ZrS<sub>2</sub> (space group No. 29) by AM05 → volume of the conventional unit cell (12 atoms) 234.1 Å³
LaPtNbO<sub>6</sub> (space group No. 149) by r2SCAN → volume of the conventional unit cell (9 atoms) 125.3 Å³
ZrGeO4 (space group I41/amd) by r2SCAN+D3(BJ) → volume of the conventional unit cell (24 atoms) 280.9 Å³, volume per atom 11.71 Å³
Cu<sub>2</sub>ZrSe<sub>3</sub> (space group No. 12) by r2SCAN → volume of the conventional unit cell (24 atoms) 509.3 Å³
Pd<sub>2</sub>Cu<sub>13</sub> (space group No. 2) by EAM (force field) → volume of the conventional unit cell (15 atoms) 184.3 Å³
IrPS (space group No. 198) by r2SCAN-L → volume of the conventional unit cell (12 atoms) 184.8 Å³
L12 Ni3Fe (space group Pm-3m) by r2SCAN+rVV10 → volume of the conventional unit cell (4 atoms) 42.95 Å³
CaTi<sub>2</sub>O<sub>4</sub> (space group No. 63) by PBEsol → volume of the conventional unit cell 293.8 Å³, number of formula units Z 4, volume per atom 10.49 Å³
Cu3AuSn6 (space group R-3m) by HSE06 → volume of the conventional unit cell (hexagonal axes, Z = 3) 652.3 Å³
SiO<sub>2</sub> (space group No. 64) by rigid-ion Morse (force field) → volume of the conventional unit cell (48 atoms) 846.9 Å³
MgPb<sub>2</sub>I<sub>6</sub> (space group No. 12) by LDA → volume of the conventional unit cell (Z = 2) 676.5 Å³
Pd4CuIn (space group C2/m) by r2SCAN → volume of the conventional unit cell (12 atoms) 182.5 Å³, volume per atom 15.21 Å³